Computed values

[DFT-PBEsol] PdSi2P3 [Imm2]: unit cell volume (12 atoms) = 217.4 Å³